Computed values

crystal & symmetry & method & result \\
\hline
Ca$_2$B$_8$O$_{15}$ & P$\bar{1}$ & r2SCAN shifted to the HSE06 gap & n at 589 nm along the indicatrix axis 21° from the crystallographic c axis 1.58; principal refractive index at 589 nm (20° from b) 1.61; refractive index at 589 nm in a direction 36° from the a axis 1.72 \\
Bi(SH)S & Pnma & r2SCAN+rVV10 shifted to the HSE06 gap & RI at 589 nm (along a) 3.03; index of refraction for b-polarized light (589 nm) 3.51; refractive index along the c axis at 589 nm 3.21 \\
Sr2Hf3S8 & C2/m & r2SCAN+rVV10 shifted to the HSE06 gap & refractive index n for 589 nm light polarised nearly normal to the b–c plane 2.52; n at 589 nm along the indicatrix axis 7° from the crystallographic c axis 2.65; index of refraction for b-polarized light (589 nm) 2.70 \\
CuGaF$_5$ & Immm & r2SCAN shifted to the HSE06 gap & RI at 589 nm (along a) 1.47; index of refraction for b-polarized light (589 nm) 1.45; refractive index along the c axis at 589 nm 1.49 \\